Calculated properties

orthorhombic antimony(III) telluride (Pnma) / HSE06 / calculated band gap 0.84 eV [expt.: Sb2Te3 (tetradymite, R-3m): band gap = 0.3 eV (298 K)]
tetragonal LaScP (I4/mmm) / r2SCAN / log moment slope with log volume 1.41 / hydrostatic bulk modulus 70.4 GPa
monoclinic bismuth bromide (C2/m) / r2SCAN+rVV10 / bulk over shear modulus 1.91 / longitudinal sound speed 1.95 km/s / transverse sound speed 1.08 km/s / mean sound speed 1.20 km/s / Debye temperature 109 K / minimum lattice thermal conductivity 0.21 W/(m K)
hexagonal vanadium monosulfide (P-6m2) / r2SCAN / log moment slope with log volume 11.5 / hydrostatic bulk modulus 127 GPa
Ti2SnS3Se3 (P3m1), -1% uniaxial strain along [1-100] / r2SCAN+rVV10 / density of states within about 0.2 eV of the Fermi level 0.135 states/eV per atom / energy relative to the unstrained cell 0.883 meV/atom / uniaxial stress, positive in tension -1.261 GPa
monoclinic Au3Cu2Ag (C2/m) / EAM (force field) / volume 15.3 Å³/atom
tetragonal Cu4AgAl5 (P4/mmm), -2.4% [110] uniaxial strain / r2SCAN (remark: doubtful: the k-mesh, or the interpolation on it, may be too coarse) / energy relative to the unstrained cell 2.136 meV/atom / uniaxial stress, positive in tension -1.695 GPa
orthorhombic Fr2KTl3Cl6 (Amm2) / PBEsol / electron effective mass 0.51 m_e